Calculated properties

formula	space group	functional	result
titanium molybdenum aluminum carbide (TiMoAlC)	P-3m1, no. 164	revPBE	conventional cell volume (Z = 2) 110.1 Å³
zinc iron oxide (Zn2Fe7O12)	I41/amd, no. 141	r²SCAN+U	conventional cell volume (Z = 4) 910.6 Å³
lead tantalum sulfide (PbTaS2)	P-6m2, no. 187	optB86b-vdW	unit-cell volume (4 atoms) 82.04 Å³; volume per atom 20.51 Å³
intermetallic CaAlLaAg	P4mm, no. 99	r²SCAN	conventional cell volume (Z = 1) 105.8 Å³